DFT results

At the DFT-PBE level, CsLiCl2 (space group P4/nmm) shows a volume of the conventional unit cell (8 atoms) of 234.7 Å³ and a volume per atom of 29.33 Å³.
According to DFT-r2SCAN, ZrNi2Cu (space group Pmmn) has a volume of the unit cell of 106.4 Å³, a number of formula units Z of 2 and a volume per atom of 13.30 Å³.
At the r2SCAN+U level, lithium hexafluoromanganate(IV) (space group P4_2/mnm) shows a volume of the unit cell (Z = 2) of 181.8 Å³.
At the DFT-r2SCAN level, GaSc2N3 (space group P3m1) shows a volume of the conventional unit cell (Z = 2) of 159.5 Å³ and a volume per atom of 13.29 Å³.
According to DFT-r2SCAN, orthorhombic tin(II) fluoride has a volume of the conventional unit cell of 219.1 Å³ and a number of atoms in the cell of 12.
At the DFT-PBEsol level, BaAg2Br8 (space group I422) shows a cell volume V of 685.1 Å³ and a number of formula units Z of 2.
At the DFT-PBEsol level, CaAl2B2O7 (space group R32) shows a conventional cell volume (hexagonal axes) of 471.6 Å³ and a number of atoms in the cell of 36.
According to DFT-r2SCAN, C5A3 (C5A3) has a volume of the conventional unit cell of 1272 Å³ and a number of atoms in the cell of 100.
According to DFT-r2SCAN, olivine-type Ca2SnS4 has a unit-cell volume of 751.5 Å³ and a number of formula units Z of 4.
According to r2SCAN+U, AgV2O5 (space group Pna21) has a cell volume of 872.3 Å³ and a number of atoms in the cell of 64.
At the DFT-r2SCAN level, Mg2CoRhO6 (space group R3) shows a cell volume (hexagonal axes) of 288.6 Å³ and a number of formula units Z of 3.
According to DFT-r2SCAN, Zr3TiN4 (space group Cmmm) has a volume of the conventional unit cell of 183.4 Å³ and a number of formula units Z of 2.
At the DFT-r2SCAN level, Li4Be3(PO4)3Cl sodalite shows a unit-cell volume (46 atoms) of 514.7 Å³.
According to DFT-HSE06, KAs (space group P2_12_12_1) has a volume of the conventional unit cell of 509.6 Å³, a number of formula units Z of 8 and a volume per atom of 31.85 Å³.
At the MACE-MPA-0 (machine-learned potential) level, EuPdCdZn (space group F-43m) shows a conventional cell volume (16 atoms) of 348.9 Å³.
At the DFT-r2SCAN level, MoO2 (space group I41/a) shows a unit cell volume (48 atoms) of 526.1 Å³.
According to PET-OMat-S (machine-learned potential), InGa2N3 (space group C222_1) has a cell volume V (Z = 4) of 314.0 Å³.
According to DFT-PBE, SiBCP (space group R3m) has a unit cell volume (hexagonal axes) of 136.4 Å³ and a number of atoms in the cell of 12.
At the HISS level, Pb2CdSn2S5 (space group R-3m) shows a unit cell volume (hexagonal axes, 30 atoms) of 728.7 Å³.
At the DFT-r2SCAN level, ZnMoN2 (space group P6_3/mmc) shows a volume of the unit cell (8 atoms) of 78.16 Å³.
According to DFT-PBEsol, NiAgCu3 (space group R3m) has a unit cell volume (hexagonal axes, Z = 3) of 184.5 Å³.
At the DFT-r2SCAN level, KAgSe (space group P4/nmm) shows a cell volume of 156.3 Å³, a number of atoms in the cell of 6 and a volume per atom of 26.06 Å³.
At the r2SCAN+rVV10 level, NiSb2Te5 (space group R-3m) shows a unit cell volume (hexagonal axes) of 674.9 Å³ and a number of atoms in the cell of 24.
At the DFT-r2SCAN level, chalcopyrite lithium gallium ditelluride shows a unit cell volume of 482.2 Å³, a number of formula units Z of 4 and a volume per atom of 30.14 Å³.
At the DFT-r2SCAN level, Rb2CuSbCl6 (space group Fm-3m) shows a volume of the unit cell (40 atoms) of 1086 Å³.
At the DFT-r2SCAN level, Cd4SO3 (space group Pm-3m) shows a cell volume V (8 atoms) of 119.0 Å³ and a volume per atom of 14.87 Å³.
At the DFT-r2SCAN level, LiMnTe2 (space group P3m1) shows a cell volume of 121.9 Å³, a number of atoms in the cell of 4 and a volume per atom of 30.48 Å³.
According to DFT-r2SCAN, Ba5PN5 (space group C2/m) has a unit-cell volume of 1055 Å³, a number of atoms in the cell of 44 and a volume per atom of 23.97 Å³.
At the PET-MAD-S 1.6 (machine-learned potential) level, ZnCd2F2Br4 (space group Immm) shows a conventional cell volume (Z = 2) of 493.4 Å³.
According to PET-OMAD-S (machine-learned potential), michenerite (PdBiTe) has a volume of the conventional unit cell of 294.6 Å³, a number of formula units Z of 4 and a volume per atom of 24.55 Å³.
According to PBE+D3(BJ), ordered Cd0.5Zn0.5S0.5Se0.5 (space group P3m1) has a cell volume V of 95.08 Å³ and a number of atoms in the cell of 4.
At the DFT-PBEsol level, CdPb3S4 (space group Pm-3m) shows a cell volume of 194.1 Å³ and a number of atoms in the cell of 8.